Formula & Space group & Method & Remark & Result \\
\hline
SnNiTe$_{4}$ & P2/m & r²SCAN+rVV10 & - & D(E$_{F}$) with spin-orbit interaction 0.38 per eV per atom \\
Au$_{2}$HfMg & Fm-3m & r²SCAN & - & D(E$_{F}$) with spin-orbit interaction 0.50 per eV per atom \\
BiZn$_{3}$Au$_{4}$Ba$_{2}$ & P-4m2 & r²SCAN & - & D(E$_{F}$) with spin-orbit interaction 0.43 per eV per atom \\
In$_{3}$Hf$_{5}$B & P6$_{3}$/mcm & r²SCAN & - & D(E$_{F}$) with spin-orbit interaction 0.49 per eV per atom \\
CrSm$_{8}$Te$_{13}$Cl & Cmc2$_{1}$ & r²SCAN+rVV10 & 4f levels left out & D(E$_{F}$) with spin-orbit interaction 0.06 per eV per atom \\
Y2Cu2SnSi & P-6m2 & r²SCAN & - & D(E$_{F}$) with spin-orbit interaction 0.35 per eV per atom \\
AlAu$_{4}$MgSc$_{2}$ & R-3m & r²SCAN & - & D(E$_{F}$) with spin-orbit interaction 0.40 per eV per atom \\
Zr$_{7}$Hf$_{2}$ & P-62m & r²SCAN & - & D(E$_{F}$) with spin-orbit interaction 1.08 per eV per atom; cohesive energy E$_{c}$ including the spin-orbit interaction 5.65 eV atom⁻¹ \\
ZrRb$_{3}$Sb$_{2}$Te$_{6}$ & C2/m & r²SCAN+rVV10 & - & D(E$_{F}$) with spin-orbit interaction 0.21 per eV per atom \\
Hf3Zr4TaN8 & R-3m & r²SCAN & - & D(E$_{F}$) with spin-orbit interaction 0.33 per eV per atom; cohesive energy E$_{c}$ including the spin-orbit interaction 7.19 eV atom⁻¹ \\
Sc3NiIr2Sn3 & P-62m & r²SCAN & - & D(E$_{F}$) with spin-orbit interaction 0.20 per eV per atom \\
Mn$_{3}$TaHf$_{2}$ & P6$_{3}$/mmc & r²SCAN & - & D(E$_{F}$) with spin-orbit interaction 0.76 per eV per atom; cohesive energy E$_{c}$ including the spin-orbit interaction 5.01 eV atom⁻¹ \\
Pd$_{5}$CaSb$_{2}$ & Immm & r²SCAN & - & D(E$_{F}$) with spin-orbit interaction 0.60 per eV per atom \\
Ba2CaIr4Ge4 & Cmcm & r²SCAN & - & D(E$_{F}$) with spin-orbit interaction 0.50 per eV per atom \\
AlIrZr & Pnma & r²SCAN & - & D(E$_{F}$) with spin-orbit interaction 0.51 per eV per atom; cohesive energy E$_{c}$ including the spin-orbit interaction 6.21 eV atom⁻¹ \\
WNi9Sn2 & P4/mmm & r²SCAN & - & D(E$_{F}$) with spin-orbit interaction 0.83 per eV per atom \\